Task: estimate the BLYP result for Mg5Zn in Amm2.
Answer: near-Fermi-level density of states (DOS, window half-width ≈ 0.2 eV) 0.356 states/eV per atom

Task: estimate the PBEsol result for hexagonal PtSn (+3.6% shear, axes [11-20] and [1-100]).
Answer: near-Fermi-level density of states (DOS, window half-width ≈ 0.2 eV) 0.368 states/eV per atom, avg. Fermi velocity vF 9.679 10⁵ m/s, strain-induced change in total energy 1.705 meV/atom and shear stress 0.842 GPa

Task: estimate the vdW-DF3-opt1 result for Rh4PtSi2 (rhodium platinum silicide) in No. 166.
Answer: near-Fermi-level density of states (DOS, window half-width ≈ 0.2 eV) 0.619 states/eV per atom

Q: What does r2SCAN+SOC give for the (110) surface plane of intermetallic Hf5Ru4Zn in No. 123 (9.1 Å slab)?
A: The near-Fermi-level density of states (DOS, window half-width ≈ 0.2 eV) is 0.679 states/eV per atom.

Q: What does HISS give for intermetallic Pd4SnBi in No. 216 (at the lattice parameters of Ag4SnBi)?
A: The near-Fermi-level density of states (DOS, window half-width ≈ 0.2 eV) is 0.885 states/eV per atom.

Q: What does HSE06 give for Hf2NbSe3Te3 in No. 156 (+2% isotropic strain within the (0001) plane)?
A: The near-Fermi-level density of states (DOS, window half-width ≈ 0.2 eV) is 0.309 states/eV per atom.

Q: What does LDA give for intermetallic V3Mo2 in No. 139?
A: The near-Fermi-level density of states (DOS, window half-width ≈ 0.2 eV) is 0.987 states/eV per atom.

Task: estimate the HSE06 result for IrNiSi (iridium nickel silicide) in No. 131.
Answer: near-Fermi-level density of states (DOS, window half-width ≈ 0.2 eV) 0.252 states/eV per atom

Task: estimate the OFR2 result for intermetallic OsSn2 in No. 140 (ε_[100] = +3%, uniaxial) (remark: doubtful: the cell's symmetry or starting geometry may have kept it from a lower structure).
Answer: near-Fermi-level density of states (DOS, window half-width ≈ 0.2 eV) 0.852 states/eV per atom

Task: estimate the rev-vdW-DF2 result for V3Se4Te2 in No. 187.
Answer: near-Fermi-level density of states (DOS, window half-width ≈ 0.2 eV) 0.617 states/eV per atom, spin polarization P close to the Fermi level -28.40 % and largest atomic spin magnetic moment 0.852 μ_B

Q: What does LDA (VWN) give for intermetallic W2CoAl3 in No. 166 (-3% isotropic strain within the (0001) plane)?
A: The near-Fermi-level density of states (DOS, window half-width ≈ 0.2 eV) is 0.302 states/eV per atom.

Q: What does MS-B86bl give for CrTe2F in R-3m?
A: The near-Fermi-level density of states (DOS, window half-width ≈ 0.2 eV) is 0.423 states/eV per atom, the avg. Fermi velocity vF is 3.873 10⁵ m/s, the spin polarization P close to the Fermi level is 33.00 % and the largest atomic spin magnetic moment is 2.982 μ_B.